| formula | space group | case | theory | zero-phonon line for electron capture in charge state 0 [eV] | lattice reorganization energy λ (e⁻ capture, initial q = 0) [eV] | mean phonon energy of the q → q − 1 electron-capture transition with q = 0 [meV] | S (Huang–Rhys, lower bound) for e⁻ capture at q = 0 | classical barrier for nonradiative electron capture in the 0 charge state [eV] | PL band maximum ħω_max for radiative capture of a CBM electron in charge state 0 [eV] |
|---|---|---|---|---|---|---|---|---|---|
| Ga3AlSb4 | P-43m | Cr on Ga's site | r2SCAN+rVV10 with HSE06 band edges | 0.73 | 0.11 | 18 | 6.1 | 0.89 | 0.62 |